Calculated properties

compound & method & result \\
\hline
V$_{3}$B$_{2}$(100)/NdOBr(001) junction & r2SCAN+rVV10 & shortest nearest-neighbor distance across the interface 2.69 Å; interface dipole potential step ΔV 0.428 eV \\
Ru$_{7}$B$_{3}$(10-10)/InTaO$_{4}$(010) junction & r2SCAN+rVV10 & shortest nearest-neighbor distance across the interface 1.44 Å; interface dipole potential step ΔV 0.37 eV \\
TaSb$_{2}$(10-1)/hexagonal MoS$_{2}$(0001) junction & r2SCAN+rVV10 & shortest nearest-neighbor distance across the interface 3.19 Å; interface dipole potential step ΔV -0.19 eV \\
P6/mmm VB2(10-12) on P3121 Te(10-10) & r2SCAN+rVV10 & shortest nearest-neighbor distance across the interface 2.20 Å; interface dipole potential step ΔV -0.654 eV \\
Fm-3m CoSi2(111) on Cmc21 Si2N2O(010) & r2SCAN+rVV10 & shortest nearest-neighbor distance across the interface 1.75 Å; interface dipole potential step ΔV 0.124 eV \\
Ti$_{6}$O(0001)/WSe$_{2}$(0001) junction & r2SCAN+rVV10 & shortest nearest-neighbor distance across the interface 2.56 Å; interface dipole potential step ΔV 0.462 eV \\
ScPd3(111)/LiCoO2(0001) stack & r2SCAN+rVV10 & shortest nearest-neighbor distance across the interface 2.16 Å; interface dipole potential step ΔV 3.25 eV \\
Fm-3m CoSi2(111) on R-3m BaTiF6(11-20) & r2SCAN+rVV10 & shortest nearest-neighbor distance across the interface 1.84 Å; interface dipole potential step ΔV 0.467 eV \\
LuMg(100)/CrN(100) junction & r2SCAN+rVV10 & shortest nearest-neighbor distance across the interface 2.18 Å; interface dipole potential step ΔV -0.618 eV \\
NbAs(001)/GeS(100) junction & r2SCAN+rVV10 & shortest nearest-neighbor distance across the interface 2.45 Å \\
Fm-3m TiC(100) on P-3m1 CaMg2As2(0001), fit 2 & r2SCAN+rVV10 & shortest nearest-neighbor distance across the interface 2.01 Å; interface dipole potential step ΔV 1.42 eV \\
Pt(111)/RbDyS$_{2}$(0001) junction, lattice match 2 & r2SCAN+rVV10 & shortest nearest-neighbor distance across the interface 3.43 Å; interface dipole potential step ΔV 3.89 eV \\
WN(0001)/GdGaO$_{3}$(100) junction & r2SCAN+rVV10 & shortest nearest-neighbor distance across the interface 1.99 Å; interface dipole potential step ΔV 1.41 eV \\
CdZnTe$_{2}$(100) [zincblende (110)]/cubic C(110) junction & r2SCAN+rVV10 & shortest nearest-neighbor distance across the interface 2.02 Å \\
P41212 Ti5Si4(100) on P63mc CdBr2(0001) [4H polytype] & r2SCAN+rVV10 & shortest nearest-neighbor distance across the interface 2.48 Å; interface dipole potential step ΔV -0.81 eV \\
Fe(110)/P$_{2}$O$_{5}$(100) junction & r2SCAN+rVV10 & shortest nearest-neighbor distance across the interface 2.27 Å; interface dipole potential step ΔV 0.883 eV \\
SnTe(100)/In$_{2}$O$_{3}$(100) junction & r2SCAN+rVV10 & shortest nearest-neighbor distance across the interface 2.00 Å \\
Ni$_{3}$Sn$_{4}$(100)/triclinic HfZrO$_{4}$(001) [baddeleyite (001)] junction & r2SCAN+rVV10 & shortest nearest-neighbor distance across the interface 1.87 Å; interface dipole potential step ΔV 0.190 eV \\
Fm-3m Th(100) on Pnnm In4Se3(100) & r2SCAN+rVV10 & shortest nearest-neighbor distance across the interface 2.84 Å; interface dipole potential step ΔV -1.17 eV \\
Fm-3m Al(100) on Ia-3 Lu2O3(110) & r2SCAN+rVV10 & shortest nearest-neighbor distance across the interface 1.86 Å; interface dipole potential step ΔV 2.96 eV \\
Zr(10-11)/SrIn$_{2}$O$_{4}$(100) junction & r2SCAN+rVV10 & shortest nearest-neighbor distance across the interface 2.04 Å; interface dipole potential step ΔV 0.33 eV \\
Hf$_{3}$AlN(010)/RbBr(100) junction & r2SCAN+rVV10 & shortest nearest-neighbor distance across the interface 2.94 Å; interface dipole potential step ΔV 2.46 eV \\
Pd$_{2}$Ge(10-10)/Pt$_{3}$Te$_{4}$(0001) junction, lattice match 2 & r2SCAN+rVV10 & shortest nearest-neighbor distance across the interface 2.61 Å; contact potential difference Φ(film) − Φ(substrate) -0.0853 eV \\
Hf$_{2}$Te(100)/ZnWO$_{4}$(110) junction & r2SCAN+rVV10 & shortest nearest-neighbor distance across the interface 2.08 Å; interface dipole potential step ΔV -1.46 eV \\
Ag(111)/Au$_{2}$O$_{3}$(010) junction & r2SCAN+rVV10 & shortest nearest-neighbor distance across the interface 2.24 Å; interface dipole potential step ΔV -2.04 eV \\
ZrPtGe(001)/Ag$_{3}$AsS$_{4}$(010) junction & r2SCAN+rVV10 & shortest nearest-neighbor distance across the interface 2.48 Å; interface dipole potential step ΔV -0.513 eV \\
TaIr$_{3}$(110)/B$_{6}$As(10-11) junction & r2SCAN+rVV10 & shortest nearest-neighbor distance across the interface 2.16 Å; interface dipole potential step ΔV -0.96 eV \\
Pt(110)/La$_{2}$Zr$_{2}$O$_{7}$(110) junction & r2SCAN+rVV10 & shortest nearest-neighbor distance across the interface 2.03 Å; interface dipole potential step ΔV 2.00 eV \\